First-principles data

[r²SCAN+SOC] Fe4ScTa in F-43m: Sc orbital moment for magnetization along the a axis = -0.009 Bohr magnetons, Ta orbital moment for magnetization along the a axis = -0.035 Bohr magnetons, Fe orbital moment for magnetization along the a axis = 0.047 Bohr magnetons
[DFT-r2SCAN] Zr3PdCu2 in P4/mmm: ρλ along the worst axis = 19.7 ×10⁻¹⁶ Ω m²
[HSE06+SOC] InAsP (25% P)/InAs interface, strained to InAs (110): ΔE_c (InAs relative to InAs0.75P0.25) = -0.064 eV, ΔE_v (InAs0.75P0.25 relative to InAs) = -0.078 eV, theoretical band gap of InAs0.75P0.25 = 0.442 eV, theoretical band gap of InAs = 0.300 eV
[DFT-r2SCAN] CaRuY2(110) surface in P4/mmm, 4.8 Å thick: average distance from each atom to its closest neighbor = 2.945 angstrom, height difference between the highest and lowest nuclei in the film = 2.711 angstrom, shortest interatomic contact = 2.710 angstrom
[r²SCAN+rVV10 shifted to the HSE06 gap] AuBaGdSSe2 in Cmcm: n_∞ = 2.68, electronic dielectric constant = 7.18, real refractive index (589 nm) = 2.94, long-wavelength birefringence = 0.058, birefringence value (Δn) at λ = 589 nm = 0.093, energy at which direct absorption first reaches 1 per micrometre = 2.47 eV
[DFT-r2SCAN] Au2CoSc8 in C2/m: ρλ along the worst axis = 76.6 ×10⁻¹⁶ Ω m², transport spin polarization P_t = 75 %
[SevenNet-0 (machine-learned potential)] BaCuGeSn2 in I4mm: V/N = 25.4 Å^3/atom
[DFT-r2SCAN] B2GaHf2Ru5 in P4/mbm: imaginary part of the dielectric constant due to interband transitions at 3 eV = 20, imaginary part of the dielectric constant due to interband transitions at 5 eV = 11
[DFT-r2SCAN] Ir3Ru3V2 in Pm: unscreened intraband plasma energy = 4.18 eV, smallest principal Drude plasma energy ħω_p = 3.81 eV, lowest bulk plasmon energy = 11.08 eV, solar absorptance α_s (opaque) = 33 %, visible light transmittance of a 10 nm film = 7 %, width of the hyperbolic region = 0.00 eV
[r²SCAN+rVV10 shifted to the HSE06 gap] ordered CsYSe0.5S1.5 in P3m1: n_∞ = 2.20, electronic dielectric constant = 4.82, real refractive index (589 nm) = 2.30, long-wavelength birefringence = 0.047, birefringence value (Δn) at λ = 589 nm = 0.061, Abbe no. = 15
[DFT-r2SCAN] PdRhTi2 in P4/mmm: reflectance dip wavelength = 470 nm, reflectance at the dip = 47 %
[DFT-r2SCAN] BaGa5Ti3 in P6/mmm: maximum on-site magnetic moment = 0.85 Bohr magnetons, saturation magnetization = 0.23 T, absolute DOS spin polarization at E_F = 18 %, E(lowest non-FM order) − E(FM) = 30 meV per magnetic atom
[DFT-r2SCAN] In5Mg in C2/m: reflectivity at 450 nm = 90 %, reflectivity at 550 nm = 90 %, reflectivity at 633 nm = 90 %, reflectivity at 650 nm = 90 %
[DD-RSH-CAM] ordered Hg0.5Zn0.5S in Pmn21, S-site vacancy, Wyckoff position 2a (0, 0.11, 0.61): transition level ε(2+/0) measured from the VBM = 0.83 eV, transition level ε(2+/0) measured down from the CBM = 1.06 eV
[DFT-HSE06] Ba3S4Sn in Pmm2: electronic dielectric constant = 5.78, RI = 2.40, birefringence δ = 0.200, below-bandgap Fresnel reflectance = 0.170, electronic polarisability = 36.1 Å³ per formula unit
[DFT-HSE06] LiO6SbW(010) surface in Pbcn, outermost layer 2 O, subsurface Li, from the bulk band edges: surface electron affinity χ = 4.91 eV
[DFT-r2SCAN] ordered Hf0.5Zr0.5O2 in Pc, La on the Hf site, alloy in an ordered configuration (remark: the host may rearrange around La_Hf(+1)): transition level ε(1+/0) measured from the VBM = 0.01 eV
[r²SCAN+rVV10] Tl2Sc2US6 in C2/m: electron effective mass m* = 4.50 mₑ
[DFT (LDA)] Ba2InSe5Sm in Cmc21: ΔE_f = -1.66 eV atom⁻¹
[DFT-r2SCAN] Cu2PdSe4 in Imma: V/N = 19.8 Å^3/atom
[r²SCAN with HSE06 band edges] spinel magnesium scandium selenide, Mg interstitial, at the allowed chemical potentials that minimize its formation energy (remark: further charges may be stable): formation energy (E_F = E_g/2) = 0.01 eV
[DFT-r2SCAN] F6TcTl in R-3m: electron density-of-states effective mass = 3.0 mₑ, N_c at 300 K = 1.3e+20 cm⁻³, ΔE to next CB (same spin) = 3.73 eV, absolute energy difference between the majority- and minority-spin conduction band edges = 1.05 eV, m_h* = 12 mₑ, valence band DOS mass = 11 mₑ
[r²SCAN+rVV10] Cs2HgTe in Fm-3m: ΔE_f = -0.94 eV atom⁻¹
[r²SCAN+rVV10 shifted to the HSE06 gap] Cl8Rb3Tl4 in C2/m: theoretical E_onset − E_g = 0.07 eV, energy at which direct absorption first reaches 10 per micrometre = 4.00 eV, absorption coefficient at 589 nm from direct transitions = 1.3 per μm, ideal solar cell efficiency for a 0.5 μm thick absorber with direct absorption only = 6.0 %
[DFT-r2SCAN] FeGa2Sc8 in C2/m (remark: metallic, and in good metals electrons carry most of the heat): Pugh ratio (K/G) = 2.03, v_l = 5.24 km/s, transverse speed of sound = 2.86 km/s, average speed of sound = 3.19 km/s, Θ_D = 346 K, κ_L,min = 0.81 W m⁻¹ K⁻¹
[B1WC] MgNa4Se6Si2 in C2, uniaxial strain ε = -3% along [100]: theoretical E_g = 3.71 eV; vs measured: unstrained MgNa4Se6Si2 (monoclinic, C2): band gap 2.85 eV
[DFT-PBEsol] NiBiTe in Pmn21: elastic Debye temperature θ_D = 228.1 K
[r²SCAN+rVV10 with HSE06 band edges] Cl4ErH2Pr in P-6m2, Er-site vacancy (remark: further charges may be stable; 4f levels left out): transition level ε(1+/1-) measured from the VBM = 2.33 eV, transition level ε(1+/1-) measured down from the CBM = 2.67 eV
[r²SCAN+rVV10] CuHgIS in Pna21: electron density-of-states effective mass = 0.25 mₑ, N_c at 300 K = 3.1e+18 cm⁻³, splitting between the lowest and second-lowest conduction bands = 0.89 eV, m_h* = 1.4 mₑ, valence band DOS mass = 1.7 mₑ, hole effective density of states (Nv) at 300 K = 5.6e+19 cm⁻³
[DFT-r2SCAN] F7LaZr in P21: hole Fröhlich parameter α_h = 24.9, mean LO phonon frequency ω_LO = 51 meV
[DFT-HSE06] AgSbSe2 in C2/c: theoretical E_g = 1.33 eV; vs measured: AgSbSe2 (Fm-3m): band gap 0.58 eV (298 K)
[PBE0] Ca2Hf3O8 in C2/m: theoretical direct band gap = 6.74 eV, theoretical E_gap with SO coupling = 6.60 eV, volumetric mass density = 6.71 g cm⁻³, E_compound − E_competing phases = 46 meV/atom